Computed values

When neutral O at an interstitial site in Sr<sub>2</sub>Bi<sub>3</sub> [Pnna, No. 52] (Bi-rich limit, 40-atom supercell) is calculated with PBEsol, the formation energy is -2.6 eV.
When Sr2PtAg [P4/mmm] is calculated with r2SCAN, the unscreened plasma energy of free electrons is 4.96 eV, the least unscreened plasma energy over polarisations is 4.91 eV, the lowest plasmon is 9.82 eV, the plasmonic quality −ε1/ε2 at 633 nm is 0.01, the sunlight absorbed by an opaque piece is 45 % and the daylight through a 10 nm film is 29 %.
We ran r2SCAN with HSE06 band edges on a native O interstitial in lithium orthoniobate [P2/c, No. 13] (at the allowed chemical potentials that minimize its formation energy) and found that its formation energy with Fermi level at valence band top (charge -2) is 9.74 eV.
We ran r2SCAN with HSE06 band edges on a C atom occupying a P lattice site in BaCuSi<sub>2</sub>P<sub>3</sub> [P2<sub>1</sub>/m, No. 11] (2e position (0.91, 0.25, 0.37), grown under conditions most conducive to this defect) and found that its formation energy with Fermi level in mid gap is 2.38 eV.
When PdAl<sub>4</sub>Si [I4<sub>1</sub>/amd, No. 141] is calculated with PBEsol, the density of states within about 0.4 eV of the Fermi level is 0.285 states/eV per atom.
When TiNb<sub>2</sub>AlB<sub>8</sub> [P6/mmm, No. 191] is calculated with r2SCAN, the plasma frequency is 5.17 eV, the rms Fermi velocity is 6.51 ×10⁵ m/s, the resistivity times mean free path is 13.0 ×10⁻¹⁶ Ω m², the lowest plasma frequency is 4.90 eV, the highest plasma frequency is 5.30 eV and the resistivity times mean free path along best axis is 12.2 ×10⁻¹⁶ Ω m².
When CuMnRuO6 [C2/c] is calculated with r2SCAN+U, the largest spin moment within a sphere is 2.50 μB and the best other order less best altermagnet is -26 meV per magnetic atom.
We ran r2SCAN on ordered Ba<sub>0.25</sub>Sr<sub>0.75</sub>O [Cmmm, No. 65] and found that its bulk modulus is 88 GPa.
We ran r2SCAN on La3Fe7Al2 [R-3m] and found that its states at the Fermi level is 0.72 per eV per atom.
When ZnGa8Al2 [C2/m] is calculated with r2SCAN, the plasma frequency is 7.87 eV, the rms Fermi velocity is 11.0 ×10⁵ m/s, the resistivity times mean free path is 9.28 ×10⁻¹⁶ Ω m², the lowest plasma frequency is 7.12 eV, the highest plasma frequency is 8.48 eV and the resistivity times mean free path along best axis is 8.26 ×10⁻¹⁶ Ω m².
When Pb2Cd2SeSTe2 [Pm] is calculated with PBEsol (remark: doubtful: the gap is so narrow that the bands may be crossed or inverted), the theoretical band gap is 0.1 eV.
We ran r2SCAN on Y<sub>3</sub>Cu<sub>4</sub>As<sub>4</sub>O<sub>2</sub> [I4/mmm, No. 139] and found that its resistivity times mean free path along worst axis is 346 ×10⁻¹⁶ Ω m².
When ScTiAg [P4/nmm, No. 129] is calculated with r2SCAN, the nearest neighbours (Ti–Ti) is 2.75 Å and the nearest neighbours (Sc–Ag) is 2.90 Å.
We ran r2SCAN shifted to the HSE06 gap + spin-orbit coupling on Rb<sub>2</sub>PtH<sub>4</sub> [P4<sub>2</sub>/mnm, No. 136] and found that its onset of direct absorption at 1 per μm is 4.13 eV, its theoretical onset above band gap is 0.01 eV, its onset of direct absorption at 10 per μm is 4.21 eV, its direct absorption at 589 nm is 0.00 per μm and its efficiency of an ideal solar cell 0.5 μm thick by direct absorption is 0.0 %.
When Li<sub>2</sub>NbO<sub>3</sub> [Immm, No. 71] is calculated with r2SCAN, the resistivity times mean free path along worst axis is 160 ×10⁻¹⁶ Ω m².
We ran r2SCAN on BaCuNpS<sub>4</sub> [P2<sub>1</sub>/m, No. 11] and found that its site moments (Cu) is -0.03 μB and its site moments (Np) is 3.09 μB.